Tl2PbBr4 in Pbam by r²SCAN+rVV10 shifted to the HSE06 gap → direct-transition absorption onset at α = 1 × 10⁴ cm⁻¹ 3.58 eV, theoretical offset of the absorption onset above the band gap 0.28 eV, direct-transition absorption onset at α = 10 × 10⁴ cm⁻¹ 4.04 eV, optical absorption coefficient for vertical transitions at a wavelength of 589 nm 0.00 per μm, theoretical maximum power conversion efficiency of a 0.5 μm thick solar cell from direct absorption 1.0 %
LiAg(BF4)2 in P-3m1, No. 164 by r²SCAN shifted to the HSE06 gap → direct-transition absorption onset at α = 1 × 10⁴ cm⁻¹ 8.93 eV, theoretical offset of the absorption onset above the band gap 2.64 eV, direct-transition absorption onset at α = 10 × 10⁴ cm⁻¹ 9.63 eV, optical absorption coefficient for vertical transitions at a wavelength of 589 nm 0.00 per μm, theoretical maximum power conversion efficiency of a 0.5 μm thick solar cell from direct absorption 0.0 %
Ag2ZnP2O7 in P42/mnm, No. 136 by r²SCAN shifted to the HSE06 gap → direct-transition absorption onset at α = 1 × 10⁴ cm⁻¹ 4.89 eV, theoretical offset of the absorption onset above the band gap 0.85 eV, direct-transition absorption onset at α = 10 × 10⁴ cm⁻¹ 6.86 eV, optical absorption coefficient for vertical transitions at a wavelength of 589 nm 0.00 per μm, theoretical maximum power conversion efficiency of a 0.5 μm thick solar cell from direct absorption 0.0 %
C32H32Br2N4Pd in P-1, No. 2 by r²SCAN+rVV10 shifted to the HSE06 gap → direct-transition absorption onset at α = 1 × 10⁴ cm⁻¹ 4.23 eV, theoretical offset of the absorption onset above the band gap 0.53 eV, direct-transition absorption onset at α = 10 × 10⁴ cm⁻¹ 4.28 eV, optical absorption coefficient for vertical transitions at a wavelength of 589 nm 0.00 per μm, theoretical maximum power conversion efficiency of a 0.5 μm thick solar cell from direct absorption 0.0 %